Simulation summary

| Crystal | Symmetry | System | Theory | Remark | Result |
|---|---|---|---|---|---|
| CsAlTe2 | C2/c | - | r²SCAN+rVV10 | - | net magnetic moment μ 0.0 μB per atom |
| BeCaS$_{2}$ | I$\bar{4}$2d | - | r²SCANh | - | net magnetic moment μ 0.0 μB per atom |
| V$_{2}$AlNaO$_{7}$ | P2$_{1}$/c | - | r2SCAN | - | optical permittivity ε$_{opt}$ 3.31; frequency of the lowest-lying optical mode 60 cm⁻¹; highest zone-centre vibrational frequency including the LO shift 1049 cm⁻¹; Pekar factor 1/ε$_{∞}$ − 1/ε_0 0.193 |
| magnesium tin nitride | I$\bar{4}$2d | - | r2SCAN | - | E$_{f}$ -0.5 eV atom⁻¹ |
| TlNaCs$_{2}$F$_{6}$ | Fm$\bar{3}$m | - | HSE06 | - | cell volume per atom 19 Å3/atom |
| Ru$_{2}$BaO$_{5}$Cl$_{2}$ | C2 | - | r2SCAN | - | maximum altermagnetic spin splitting 0.30 eV; average altermagnetic spin splitting 0.060 eV; altermagnetic (AM) stabilisation energy ΔE = min(E$_{non}$-AM) − min(E$_{AM}$) 0.6 meV per magnetic atom |
| ordered SnSe$_{1.25}$S$_{0.75}$ | Cm | two-dimensional (2D) nanosheet, 2-layer stack | PBE+D3(BJ) | - | cleaving energy 0.4 J m⁻² |
| Mo$_{2}$Ta | P$\bar{3}$m1 | - | EAM (force field) | - | B$_{0}$ 245 GPa |
| ordered AlSb$_{0.5}$As$_{0.5}$ | P$\bar{4}$m2 | - | PBEsol | - | v$_{t}$ (polycrystal) 2.881 km/s; Debye temperature (elastic) 322.3 K |
| Sn$_{3}$PbO$_{4}$ | Amm2 | two-dimensional (2D) nanosheet, 2-layer stack | LDA | - | cleaving energy 0.6 J m⁻² |
| Nb$_{2}$BaNa$_{2}$O$_{7}$ | I4/mmm | - | r2SCAN | without LO-TO splitting | top zone-centre optical mode 868 cm⁻¹ |
| Ni$_{6}$Co$_{6}$EuB$_{6}$ | R$\bar{3}$m | - | r2SCAN | - | calculated band gap E$_{g}$ 0.0 eV |
| Mn$_{7}$Co$_{3}$O$_{16}$ | Pm | - | r²SCAN+U | - | E$_{f}$ -1.8 eV atom⁻¹ |
| KLaVO4 | P21/m | - | r²SCAN+rVV10 | - | cell volume per atom 17 Å3/atom |
| CoFeSi$_{4}$ | C2/m | (001)-oriented surface, film thickness 12.9 Å | PBE | doubtful | DOS near E$_{F}$ (about ±0.2 eV) 0.571 states/eV per atom |
| TaTiRu2Rh2Co2 | Pmmm | 2 + 2 superlattice | rSCAN | - | DOS near E$_{F}$ (about ±0.4 eV) 0.934 states/eV per atom |
| BaNi2Al9 | P6/mmm | - | r2SCAN | - | resistivity ρ at 300 K 25 μΩ·cm |
| RhThGeH | P$\bar{6}$m2 | - | r2SCAN | - | net magnetic moment μ 0.0 μB per atom |
| Au | Fm-3m | +1% biaxial strain in the (001) plane | PBE | - | ρλ figure of merit for basal-plane transport 8.781 10⁻¹⁶ Ω m²; c-axis resistivity scaling figure of merit (ρ$_{0λ}$) 8.878 10⁻¹⁶ Ω m²; average in-plane stress (σ$_{xx}$ + σ$_{yy}$)/2 (tensile > 0) -0.002 GPa |
| BiLiO$_{2}$ | Cc | - | r²SCAN+rVV10 | - | net magnetic moment μ 0.0 μB per atom |
| FeRaF$_{6}$ | C2/m | - | r²SCAN+U | - | average voltage vs. Li down to 1.5 V 3.53 V; specific capacity Q for Li at potentials ≥ 1.5 V 271 mAh/g; ΔV/V$_{0}$ after Li uptake to a lower cutoff of 1.5 V 7 % |
| GdRh3B2 | P6/mmm | - | PBE | - | ρ$_{calc}$ 10.10 g/cm3; E$_{compound}$ − E$_{competing}$ phases -3 meV atom⁻¹; cohesion energy 6.26 eV atom⁻¹; electronic DOS g(E$_{F}$) 0.50 per eV per atom |
| AgRb$_{3}$Br$_{4}$ | Pm$\bar{3}$m | - | PET-OMAD-S (machine-learned potential) | - | E$_{f}$ -1.4 eV atom⁻¹ |
| ordered MoSe$_{0.5}$Te$_{1.5}$ | P$\bar{6}$m2 | biaxial ε$_{∥}$ = -1%, (0001) plane | LDA | - | calculated band gap E$_{g}$ 0.4 eV |
| Lu$_{2}$BaSe$_{4}$ | Pnma | - | r²SCAN+rVV10 | - | net magnetic moment μ 0.0 μB per atom |
| BeLi$_{2}$SiS$_{4}$ | I$\bar{4}$ | - | HSE06 | - | calculated band gap E$_{g}$ 4.2 eV |
| NiIn2Te4 | I4/m | - | r2SCAN | - | shear elastic modulus 17 GPa; modulus of elasticity in tension 40 GPa |
| TiZnAg$_{2}$S$_{4}$ | I$\bar{4}$ | - | r²SCAN+rVV10 | - | ρ$_{calc}$ 4.42 g/cm3; E$_{compound}$ − E$_{competing}$ phases 43 meV atom⁻¹; cohesion energy 3.96 eV atom⁻¹ |
| indium | Cmce | - | optB88-vdW | - | lowest optical-branch frequency at the BZ center (negative for an imaginary mode) 43.43 cm⁻¹ |
| CsNi2Te3 | P-3m1 | - | r²SCAN+rVV10 | - | E$_{f}$ -0.5 eV atom⁻¹ |
| Ti$_{2}$Ge$_{2}$SbTe | P4mm | - | r2SCAN | - | ρ$_{calc}$ 7.12 g/cm3; E$_{compound}$ − E$_{competing}$ phases 26 meV atom⁻¹; cohesion energy 4.17 eV atom⁻¹; electronic DOS g(E$_{F}$) 0.34 per eV per atom |
| RbPF6 | R-3 | - | DD-RSH-CAM with spin-orbit coupling | - | calculated lowest direct band-to-band transition energy minus band gap in DD-RSH-CAM 0.00 eV |